Computed values

Formula, Space group, Functional, Remark, Total magnetic moment [μB per formula unit]
MnThI6, P-31m, r2SCAN+U+rVV10, -, 0.00
HgCd₄Te₅, R3m, r2SCAN+rVV10, -, 0.00
Fe4CoAl5, P4/mmm, BEEF-vdW, other calculations of this phase find no net moment, 2.58
KSr₂Ni₂Ir₄Ge₂Si₂As₂, I4/mmm, r2SCAN, -, 0.00